SnMnO$_{4}$ (I$\bar{4}$m2) / r2SCAN+U / heat capacity at 50 K and constant volume 13.2 J/(mol K) / heat capacity at 100 K and constant volume 42.0 J/(mol K) / heat capacity at 200 K and constant volume 85.8 J/(mol K) / heat capacity at 298 K and constant volume 110.4 J/(mol K) / heat capacity at 600 K and constant volume 137.4 J/(mol K) / heat capacity at 1000 K and constant volume 144.6 J/(mol K)
ZnF3 (R-3c) / r²SCAN / heat capacity at 50 K and constant volume 16.4 J/(mol K) / heat capacity at 100 K and constant volume 45.2 J/(mol K) / heat capacity at 200 K and constant volume 75.6 J/(mol K) / heat capacity at 298 K and constant volume 86.8 J/(mol K) / heat capacity at 600 K and constant volume 96.4 J/(mol K) / heat capacity at 1000 K and constant volume 98.4 J/(mol K)
Fe5Ni2 (I4/mmm) / r²SCAN / heat capacity at 50 K and constant volume 27.3 J/(mol K) / heat capacity at 100 K and constant volume 87.5 J/(mol K) / heat capacity at 200 K and constant volume 142.8 J/(mol K) / heat capacity at 298 K and constant volume 158.9 J/(mol K) / heat capacity at 600 K and constant volume 170.8 J/(mol K) / heat capacity at 1000 K and constant volume 172.9 J/(mol K)
Y3GaO6 (Cmc21) / r²SCAN / heat capacity at 50 K and constant volume 24 J/(mol K) / heat capacity at 100 K and constant volume 78 J/(mol K) / heat capacity at 200 K and constant volume 157 J/(mol K) / heat capacity at 298 K and constant volume 196 J/(mol K) / heat capacity at 600 K and constant volume 234 J/(mol K) / heat capacity at 1000 K and constant volume 243 J/(mol K)
CaSrF$_{4}$ (P4/mmm) / r²SCAN / heat capacity at 50 K and constant volume 19.8 J/(mol K) / heat capacity at 100 K and constant volume 66.6 J/(mol K) / heat capacity at 200 K and constant volume 117.0 J/(mol K) / heat capacity at 298 K and constant volume 133.2 J/(mol K) / heat capacity at 600 K and constant volume 145.2 J/(mol K) / heat capacity at 1000 K and constant volume 148.2 J/(mol K)
Na4P2S6 (C2/m) / r²SCAN / heat capacity at 50 K and constant volume 71 J/(mol K) / heat capacity at 100 K and constant volume 160 J/(mol K) / heat capacity at 200 K and constant volume 233 J/(mol K) / heat capacity at 298 K and constant volume 263 J/(mol K) / heat capacity at 600 K and constant volume 288 J/(mol K) / heat capacity at 1000 K and constant volume 295 J/(mol K)
Suzuki-type MnNa$_{6}$Cl$_{8}$ / r2SCAN+U / heat capacity at 50 K and constant volume 112 J/(mol K) / heat capacity at 100 K and constant volume 253 J/(mol K) / heat capacity at 200 K and constant volume 338 J/(mol K) / heat capacity at 298 K and constant volume 357 J/(mol K) / heat capacity at 600 K and constant volume 369 J/(mol K) / heat capacity at 1000 K and constant volume 372 J/(mol K)
Bi12NbO20 (I23) / r²SCAN / heat capacity at 50 K and constant volume 228 J/(mol K) / heat capacity at 100 K and constant volume 406 J/(mol K) / heat capacity at 200 K and constant volume 607 J/(mol K) / heat capacity at 298 K and constant volume 700 J/(mol K) / heat capacity at 600 K and constant volume 785 J/(mol K) / heat capacity at 1000 K and constant volume 808 J/(mol K)